compound; space group; functional; result
GeF₂(101)/BaTiF₆(11-20); -; r²SCAN+rVV10 with HSE06 band edges; "valence band step from BaTiF₆ to GeF₂ 3.12 eV; conduction band step from BaTiF₆ to GeF₂ 1.62 eV"
LaGa₂Al; C2/m, No. 12; DFT-r2SCAN; "mean La Bader volume 23.7 Å³; mean Ga Bader volume 24.7 Å³; mean Al Bader volume 13.9 Å³"